Computed values

CrZr2Se4 (C2/m) by r²SCAN → convex hull distance ΔE_hull 12 meV atom⁻¹, atomization energy per atom 4.91 eV atom⁻¹, total density of states (TDOS) at E_F 0.34 per eV per atom, γ_band 5.67 mJ/(mol K²), mass per unit volume 5.89 g cm⁻³
YPd2In (P6_3/mmc) by r²SCAN → convex hull distance ΔE_hull 0.0 meV atom⁻¹, atomization energy per atom 4.56 eV atom⁻¹, total density of states (TDOS) at E_F 0.58 per eV per atom, γ_band 5.44 mJ/(mol K²), mass per unit volume 8.56 g cm⁻³
Bi-substituted CuSn (2 of 10 Sn sites) by r²SCAN → (V_compound − V_elements)/V_elements -6.04 %, enthalpy of formation -0.00375 eV/atom, decomposition energy (compound minus competing phases) 0.037 eV/atom
Mg2In (P-62m) by r²SCAN → convex hull distance ΔE_hull 0.0 meV atom⁻¹, atomization energy per atom 2.07 eV atom⁻¹, total density of states (TDOS) at E_F 0.32 per eV per atom, γ_band 2.28 mJ/(mol K²), mass per unit volume 4.00 g cm⁻³
TaWCr2(110) surface (Fm-3m), 8.6 Å slab by PBEsol+DMFT → electronic specific-heat coefficient γ 13.988 mJ/(mol K²)
CrNi4Cu (P4/mmm) by r²SCAN → convex hull distance ΔE_hull 42 meV atom⁻¹, atomization energy per atom 4.29 eV atom⁻¹, total density of states (TDOS) at E_F 1.07 per eV per atom, γ_band 15.12 mJ/(mol K²), mass per unit volume 8.84 g cm⁻³
HfZrCo2 (P4/mmm) by r²SCAN → convex hull distance ΔE_hull 2 meV atom⁻¹, atomization energy per atom 5.74 eV atom⁻¹, total density of states (TDOS) at E_F 0.47 per eV per atom, γ_band 4.40 mJ/(mol K²), mass per unit volume 9.92 g cm⁻³, ΔE_f with SOC -0.368 eV atom⁻¹
rubidium calcium tribromide (RbCaBr3) (Pnma) by r²SCAN+rVV10 → C_V,m at 50 K 71.5 J/(mol K), C_V,m at 100 K 102.5 J/(mol K), C_V,m at 200 K 118.0 J/(mol K), C_V,m at 298 K 121.5 J/(mol K), C_V,m at 600 K 124.0 J/(mol K), C_V,m at 1000 K 124.5 J/(mol K)